DFT results

We ran PBEsol on L12 AgCu3 (Pm-3m) and found that its conventional cell volume (Z = 1) is 51.25 Å³ and its volume per atom is 12.81 Å³.
We ran r2SCAN on Ca₃NiPd (P2₁/m) and found that its cell volume V (10 atoms) is 249.5 Å³.